{"compound": "TaZnB4", "space_group": "P6/mmm", "method": "PBE", "cell volume [Å³]": 56.88, "number of atoms in the cell": 6}
{"compound": "CaMnSb2Zn", "space_group": "P-3m1", "method": "r²SCAN", "cell volume (10 atoms) [Å³]": 259.5, "volume per atom [Å³]": 25.95}
{"compound": "AsBiSc2", "space_group": "P4/mmm", "method": "HSE06", "cell volume [Å³]": 95.06, "number of formula units Z": 1, "volume per atom [Å³]": 23.77}
{"compound": "AgAu3Cu4Pt6", "space_group": "P1", "method": "PBEsol", "cell volume (Z = 1) [Å³]": 204.1, "volume per atom [Å³]": 14.58}
{"compound": "AlBaIrO6", "space_group": "P-31c", "method": "N12", "cell volume (Z = 2) [Å³]": 253.1}
{"compound": "Co3Fe3Ni", "space_group": "Fmm2", "method": "MACE-MPA-0 (machine-learned potential)", "cell volume [Å³]": 321.5, "number of atoms in the cell": 28}
{"compound": "AsBaO6ScSr", "space_group": "F-43m", "method": "PBEsol", "cell volume [Å³]": 489.8, "number of atoms in the cell": 40, "volume per atom [Å³]": 12.25}
{"compound": "Y5Mg4Au", "space_group": "P4/mmm", "method": "r²SCAN", "cell volume (10 atoms) [Å³]": 266.1}
{"compound": "AsPd3S5", "space_group": "P21/c", "method": "r²SCAN", "cell volume [Å³]": 783.7, "number of formula units Z": 4}
{"compound": "LiMn3O6", "space_group": "P2/m", "method": "r2SCAN+U", "cell volume [Å³]": 242.8, "number of atoms in the cell": 20, "volume per atom [Å³]": 12.14}
{"compound": "BaGeMoO5", "space_group": "C2/c", "method": "r2SCAN+U", "cell volume (Z = 4) [Å³]": 457.6, "volume per atom [Å³]": 14.30}
{"compound": "CsF3Ta", "space_group": "Pm-3m", "method": "PBEsol+D3(BJ)-ATM", "cell volume (5 atoms) [Å³]": 78.93, "volume per atom [Å³]": 15.79}
{"compound": "calcite-type SrCO3", "space_group": "R-3c", "method": "PET-MAD-S 1.6 (machine-learned potential)", "cell volume (hexagonal axes) [Å³]": 431.2, "number of atoms in the cell": 30}
{"compound": "K2S2O7", "space_group": "P1", "method": "PBE", "cell volume (11 atoms) [Å³]": 195.1}
{"compound": "marcasite P2Ru", "method": "rev-vdW-DF2", "cell volume [Å³]": 87.78, "number of formula units Z": 2}
{"compound": "CNNbZr", "space_group": "P4/mmm", "method": "optB88-vdW", "cell volume [Å³]": 47.13, "number of atoms in the cell": 4}
{"compound": "O4PtTi", "space_group": "C2/m", "method": "SCAN+rVV10", "cell volume (Z = 2) [Å³]": 138.5, "volume per atom [Å³]": 11.55}
{"compound": "Cs4Pt2S2TeSe", "space_group": "Cm", "method": "PBEsol", "cell volume [Å³]": 619.8, "number of formula units Z": 2}
{"compound": "AgAsIn2Te2", "space_group": "Cc", "method": "HSE06+D3", "cell volume [Å³]": 734.9, "number of atoms in the cell": 24}
{"compound": "Ni2GeO4", "space_group": "Fd-3m", "method": "CHGNet 0.3.0 (machine-learned potential)", "cell volume (56 atoms) [Å³]": 578.8}
{"compound": "BaSrLa2Pt8", "space_group": "Immm", "method": "BEEF-vdW", "cell volume [Å³]": 595.2, "number of atoms in the cell": 24}
{"compound": "BaCaBiF", "space_group": "P4/nmm", "method": "BEEF-vdW", "cell volume (Z = 2) [Å³]": 256.4}
{"compound": "LiAlTe2", "space_group": "I-42d", "method": "r2SCAN+rVV10", "cell volume [Å³]": 474.6, "number of atoms in the cell": 16, "volume per atom [Å³]": 29.66}
{"compound": "CaCd5O6", "space_group": "C2/m", "method": "r²SCAN", "cell volume [Å³]": 315.1, "number of atoms in the cell": 24}